First-principles data

Compound & Symmetry & Method & Result \\
\hline
Ti4Rh8NiPd3 & I4/mmm & DFT-r2SCAN & volume of the conventional unit cell (Z = 2) 447.2 Å³; volume per atom 13.98 Å³ \\
Na20Ag3CuGe8Se28 & P2 & HSEsol & conventional cell volume 1501 Å³; number of atoms in the cell 60 \\
Ba$_2$SrCa & Pmmm & DFT-r2SCAN & unit cell volume (4 atoms) 225.0 Å³ \\
ScZrTcRu & F-43m & DFT-PBEsol & unit-cell volume (16 atoms) 264.3 Å³; volume per atom 16.52 Å³ \\
La$_2$Ag$_2$O$_2$TeSe & P4mm & DFT-r2SCAN & conventional cell volume 169.8 Å³; number of formula units Z 1 \\
Li$_2$Nb$_4$O$_{11}$ & R-3c & DFT-HSE06 & unit-cell volume (hexagonal axes, 102 atoms) 1214 Å³ \\
chalcopyrite zinc tin arsenide & - & DFT-r2SCAN & unit cell volume (Z = 4) 404.5 Å³ \\
Sr$_2$MgP$_2$ & Cmc2$_1$ & PET-OMat-S (machine-learned potential) & conventional cell volume 543.1 Å³; number of formula units Z 4 \\
V$_5$Ge$_3$ & I4/mcm & DFT-r2SCAN & unit cell volume (Z = 4) 443.5 Å³; volume per atom 13.86 Å³ \\
Be$_3$HgS$_2$Se$_2$ & Fmm2 & r²SCAN+D3(BJ) & volume of the conventional unit cell (Z = 4) 576.3 Å³ \\
Hf$_4$RhAu & P4/mmm & DFT (LDA) & unit cell volume (6 atoms) 110.9 Å³ \\
Rb$_2$NaAuO & P4/mmm & DFT-r2SCAN & volume of the unit cell (Z = 1) 142.8 Å³ \\